According to HSE06 hybrid DFT, Al at the Mg position in MgZnSe₂ (magnesium zinc selenide) (P3m1) has a donor level (+1/0) above Ev of 2.74 eV and a donor level (+1/0) below Ec of 0.04 eV. According to r2SCAN meta-GGA, NdRh₃C (neodymium rhodium carbide) (Pm-3m) has a mean Bader charge on neodymium atoms of 1.56 e, a mean Bader charge on rhodium atoms of -0.25 e and a mean Bader charge on carbon atoms of -0.81 e. According to r2SCAN+U+rVV10, CrBr₂Cl (C2/m) has a net magnetic moment of the monolayer of 3 μB per formula unit, a monolayer thickness between outermost atomic centers of 2.89 Å, a bulk layer spacing d of 6.09 Å and a shortest interlayer contact of 3.75 Å. At the MACE-MPA-0 (machine-learned potential) level, ZrV₂Se₄ (zirconium vanadium selenide) (Cm) shows a Hill-averaged shear modulus GH of 34.94 GPa, an E_VRH of 87.35 GPa, a Voigt-Reuss-Hill Poisson ratio ν_VRH of 0.250, an aggregate compressional wave velocity VP of 4.237 km/s, a polycrystalline transverse sound velocity of 2.446 km/s and a Debye temperature ΘD from the average sound velocity of 294.6 K.